Computed values

According to r2SCAN + spin-orbit coupling, LaBa₂SbO₆ (C2/m) has a valence-band spin splitting of 0.00 meV, a coefficient α of the SOC-induced valence-band spin splitting of 0.00 eV Å, a spin-splitting energy ΔE (CB) of 0.00 meV and a CB spin-splitting coefficient α of 0.00 eV Å.

According to DFT-PBEsol, a germanium-on-phosphorus substitution (site 2 of 2) in BaH₂SiP₄O₁₄ (P-1) (1 of 8 replaced) has a substitution energy E_sub of 5.0 eV.

At the DFT (r2SCAN) level, Nb₂ZrY₂B₁₀ (P6mm) shows a ΔEf of -0.8 eV atom⁻¹.

According to DFT (r2SCAN), ZnCuBaGe₂ (I-4m2) has an elastic stiffness C11 of 120 GPa, an elastic stiffness C12 of 35.9 GPa, an elastic stiffness C13 of 46.7 GPa, an elastic stiffness C33 of 97.0 GPa, an elastic stiffness C44 of 53.6 GPa and an elastic stiffness C66 of 38.0 GPa.

At the r2SCAN+rVV10 level, PtC₆N₄H₁₂Cl₂ (P-1) shows an elastic stiffness C11 of 19.5 GPa, an elastic stiffness C12 of 12.2 GPa, an elastic stiffness C13 of 10.5 GPa, an elastic stiffness C22 of 20.6 GPa, an elastic stiffness C23 of 12.2 GPa and an elastic stiffness C33 of 22.1 GPa.

According to DFT (r2SCAN), RhTiSr (P4/nmm) has an imaginary part of the interband dielectric function at 0.5 eV of 22, an imaginary part of the interband dielectric function at 0.75 eV of 20, an imaginary part of the interband dielectric function at 1 eV of 21, an imaginary part of the interband dielectric function at 1.25 eV of 24, an imaginary part of the interband dielectric function at 1.5 eV of 20 and an imaginary part of the interband dielectric function at 2 eV of 14.

According to DFT (r2SCAN), NiPdSi2 (P21/m) (at 600 K) has a median mean free path (MFP) of heat-conducting phonons of 17 nm, a median vg of heat-carrying phonons of 3.1 km/s and a median τph (heat carriers) of 4.6 ps.

At the HSE06+D3 level, GaTe (R-3m) shows a total magnetic moment per atom of 0.0 Bohr magnetons per atom.

According to r2SCAN, of the electrons alone, at long wavelengths, ZnPb₂Si₂O₇ (Fddd) has a birefringence of 0.065 and a n of 1.940.

At the DFT (r2SCAN) level, Ni2Co3RuSi4 (Fmm2) shows a mass density of 7.048 g cm⁻³, a nearest-neighbor distance averaged over all atoms of 2.290 Å, a lattice constant a of 7.421 Å, a lattice parameter b of 9.982 Å and a c of 12.92 Å.

At the DFT (r2SCAN) level, IrAsO4 (I41md) shows a main component Vzz of the EFG tensor at As of 8.20 ×10²¹ V/m², an As quadrupolar asymmetry parameter ηQ of 0.55, a magnitude of CQ(As) of 61.7 MHz and a highest-frequency As NQR line of 32.4 MHz.

According to DFT (r2SCAN), Ti₄AgSe₈ (F-43m) has a total magnetic moment per atom of 0.0 Bohr magnetons per atom.

According to hybrid DFT (HSE06), NaYN₄H₈ (Cc) has a calculated Eg (direct) of 4.49 eV and a calculated Eg^SOC of 4.41 eV.

At the r2SCAN+rVV10 level, C10H18F6N4Si (P21/c) shows a me* at 4° from the (100) plane normal of 4.5 m_0, an electron effective mass along b of 8.6 m_0 and an effective electron mass at 4° to the c direction of 23 m_0.

At the hybrid DFT (HSE06) level, MoCuTeO₆ (P2₁2₁2) shows a magnitude of the largest Cu magnetic moment within atomic spheres of 0.78 μB.

According to DFT (r2SCAN), La3Pd2Sn4 (C2/m) has an elastic stiffness C11 of 100 GPa, an elastic stiffness C12 of 72.3 GPa, an elastic stiffness C13 of 40.6 GPa, an elastic stiffness C22 of 127 GPa, an elastic stiffness C23 of 39.7 GPa and an elastic stiffness C33 of 138 GPa.

According to r2SCAN+rVV10, PtRh₃Ba₈ (R-3m) has a bulk modulus B0 of 13 GPa.

According to DFT (r2SCAN), RuMgO₄ (Pnc2) (600 K) has a κL along a in a single 100 nm grain of 2.9 W/m-K, a grain-interior phonon thermal conductivity parallel to b at 100 nm grain size of 3.8 W/m-K and a κL ∥ c (within one 100 nm grain) of 4.7 W/m-K.

According to DFT (r2SCAN), CoGe₂ (Cmce) has a maximum phonon energy of 36 meV.

According to r2SCANh, Ti₁₆Bi₇SbO₄₄ (P1) has a ΔEf of -2.8 eV atom⁻¹.

At the hybrid DFT (HSE06) level, AlScCO (P6₃mc) shows an electronic dielectric constant of 6.39, a wavenumber of the lowest optical phonon at the Γ point of 130 cm⁻¹ and a maximum zone-center phonon frequency with LO-TO splitting of 834 cm⁻¹.

At the DFT (r2SCAN) level, gamma-CaP₂O₆ shows a conduction-band Fröhlich electron–phonon coupling constant of 2.64, a conduction-band polaron binding energy of 181 meV, a polaron effective mass m*p (electron) of 0.94 m_0 and a ⟨ħω_LO⟩ of 66 meV.

According to DFT-PBEsol, WCaBa₂O₆ (C2/m) (-2% [001] uniaxial strain) has a frequency of the lowest Γ-point optical mode (negative values denote imaginary frequencies) of -40.43 cm⁻¹, a direction-averaged optical dielectric constant of 4.594 and a direction-averaged n(0) of 2.143.

At the DFT (r2SCAN) level, the random-alloy phase of RhIn₀.₇₅Mn₀.₂₅ (Pm-3m) shows an average sphere-integrated spin moment magnitude per Rh atom of 0.07 μB and an average sphere-integrated spin moment magnitude per Mn atom of 4.12 μB.